NaAgSe (F-43m) / PBEsol / unit cell volume: 266.6 Å³ / number of formula units Z: 4 / volume per atom: 22.21 Å³
VSeTe (C2/m) / BEEF-vdW (remark: doubtful) / unit cell volume: 297.1 Å³ / number of atoms in the cell: 12 / volume per atom: 24.76 Å³
Mo2WPt6Cu3 (Cmmm) / PET-OMat-S (machine-learned potential) / unit cell volume (24 atoms): 351.0 Å³
ZrNi (Pnma) / r2SCAN / unit cell volume: 132.5 Å³ / number of atoms in the cell: 8
NbSiAs (P4/nmm) / r2SCAN / unit cell volume (Z = 2): 97.25 Å³
SrCuF4 (I4/mcm) / SevenNet-0 (machine-learned potential) / unit cell volume (Z = 4): 353.8 Å³
lanthanum lutetium oxide (LaLuO3) (Ibca) / HSE06 / unit cell volume (Z = 16): 1285 Å³
Ba4Tl3InBi2As2 (Cm) / MACE-MPA-0+D3(BJ) (machine-learned potential) / unit cell volume (Z = 2): 864.9 Å³ / volume per atom: 36.04 Å³
Rb2TlNpS4 (P2/m) / r2SCAN+rVV10 / unit cell volume (8 atoms): 232.8 Å³ / volume per atom: 29.10 Å³
hexabromodisilane (SiBr3) (R-3) / HSE06+D3 / unit cell volume (hexagonal axes, Z = 6): 891.5 Å³
InGa3Sn2 (Cmcm) / r2SCAN / unit cell volume (24 atoms): 571.4 Å³
Cs2Al2O3(O2) (C2/m) / r2SCAN+rVV10 / unit cell volume: 304.9 Å³ / number of formula units Z: 2